DFT results

triclinic copper(II) tungstate (P-1) | r²SCAN+U (remark: without scattering by spins) | lattice thermal conductivity along the a axis at 300 K from the Boltzmann transport equation with r2SCAN+U: 5.46 W/m-K | lattice thermal conductivity along the b axis at 300 K (BTE, r2SCAN+U): 8.43 W/m-K | κL along c at 300 K (r2SCAN+U, phonon BTE): 4.71 W/m-K | maximum directional κL at 300 K from the r2SCAN+U phonon Boltzmann transport equation: 9.30 W/m-K | average lattice thermal conductivity of the isotopically pure crystal at 300 K (BTE, r2SCAN+U): 6.46 W/m-K
SrCu10O6 (C222) | r²SCAN+U | lattice thermal conductivity along the a axis at 300 K from the Boltzmann transport equation with r2SCAN+U: 1.68 W/m-K | lattice thermal conductivity along the b axis at 300 K (BTE, r2SCAN+U): 1.87 W/m-K | κL along c at 300 K (r2SCAN+U, phonon BTE): 1.00 W/m-K | maximum directional κL at 300 K from the r2SCAN+U phonon Boltzmann transport equation: 1.87 W/m-K | mean free path at which the normalized cumulative κph reaches 0.5 at 300 K in r²SCAN+U BTE calculations: 3.7 nm | average lattice thermal conductivity of the isotopically pure crystal at 300 K (BTE, r2SCAN+U): 1.52 W/m-K